Computed values

Formula & Space group & System & Theory & Surface EA [eV] \\
\hline
Sr2V3O8 & C2/m & (3 1 -1) surface plane, terminated by O over O and V, from the bulk band edges & r2SCAN+U & 3.5 \\